First-principles data

When LiPd intermetallic (P-6m2) is calculated with DFT (PBEsol), the conventional cell volume (Z = 1) is 26.96 Å³.

We ran r2SCAN meta-GGA on L12 Pd₃Sn (Pm-3m) and found that its conventional cell volume is 64.08 Å³ and its number of formula units Z is 1.

We ran r2SCAN+U on the rubidium vanadium bromide Rb₃V₂Br₇ (Cmmm) and found that its conventional cell volume (24 atoms) is 797.8 Å³.

We ran DFT (PBEsol) on the ruthenium aluminum gallium boride Ru₆Al₂GaB₆ (C2/m) and found that its conventional cell volume (Z = 2) is 313.6 Å³ and its volume per atom is 10.45 Å³.

We ran HSE06 hybrid DFT on the lithium lanthanum oxide LiLaO₂ (P4/nmm) and found that its conventional cell volume (8 atoms) is 115.4 Å³ and its volume per atom is 14.43 Å³.

When the scandium palladium zinc silicide Sc₂Pd₃ZnSi₄ (P-4m2) is calculated with HISS, the conventional cell volume is 157.9 Å³, the number of formula units Z is 1 and the volume per atom is 15.79 Å³.

When 2H-ZnSe is calculated with DFT-LDA, the conventional cell volume (Z = 2) is 85.80 Å³.

When BaSr2SnO (P4/mmm) is calculated with MACE-MPA-0+D3(BJ) (machine-learned potential), the conventional cell volume is 143.3 Å³, the number of atoms in the cell is 5 and the volume per atom is 28.66 Å³.

We ran r2SCAN+rVV10 on AuICl₄ (C2/c) and found that its conventional cell volume is 738.2 Å³ and its number of atoms in the cell is 24.

We ran DFT-LDA on the magnesium cadmium sulfide MgCd₂S₃ (P6₃mc) and found that its conventional cell volume is 285.4 Å³, its number of atoms in the cell is 12 and its volume per atom is 23.78 Å³.

We ran PET-MAD-S 1.6 (machine-learned potential) on SnGe₉Si₂ (P3m1) and found that its conventional cell volume (12 atoms) is 280.7 Å³.

When the silver aluminum sulfide AgAlS₂ (P-4m2) is calculated with PET-OMat-S (machine-learned potential), the conventional cell volume is 86.26 Å³ and the number of formula units Z is 1.

We ran r2SCAN meta-GGA on TlSbO₂ (Pbcm) and found that its conventional cell volume is 338.4 Å³ and its number of formula units Z is 4.

When TiHf₆Zr₂ intermetallic (Amm2) is calculated with r2SCAN+rVV10, the conventional cell volume is 385.5 Å³ and the number of atoms in the cell is 18.

We ran PET-OMat-S+D3(BJ) (machine-learned potential) on Cu₂CdSiTe₄ (C2) and found that its conventional cell volume is 439.0 Å³ and its number of atoms in the cell is 16.

We ran r2SCAN+rVV10 on In₂AlAsP₂ (Cc) and found that its conventional cell volume (Z = 4) is 585.6 Å³.

When TaCr3VN5 (Cm) is calculated with SCAN, the conventional cell volume (Z = 2) is 173.9 Å³ and the volume per atom is 8.693 Å³.

We ran r2SCANh on Bi2GeTe4 (R-3m) and found that its conventional cell volume (hexagonal axes, Z = 3) is 694.9 Å³.

When Na₄MgGe₂Se₆ (C2) is calculated with r2SCAN+rVV10, the conventional cell volume (26 atoms) is 612.3 Å³.

We ran r2SCAN meta-GGA on TaWMo₂ intermetallic (Cmm2) and found that its conventional cell volume is 129.7 Å³ and its number of atoms in the cell is 8.

We ran r2SCAN meta-GGA on PbGe₃C₂ (P3m1) and found that its conventional cell volume is 107.3 Å³, its number of atoms in the cell is 6 and its volume per atom is 17.88 Å³.

When NaHSe (R-3m) is calculated with MACE-MPA-0 (machine-learned potential), the conventional cell volume (hexagonal axes, Z = 6) is 364.9 Å³.

We ran HSE06 hybrid DFT on Zn₄TeSe₂S (I-42m) and found that its conventional cell volume is 378.2 Å³, its number of atoms in the cell is 16 and its volume per atom is 23.64 Å³.

We ran r2SCAN-L on InGa₅AsSb₅ (P3m1) and found that its conventional cell volume (Z = 1) is 346.9 Å³.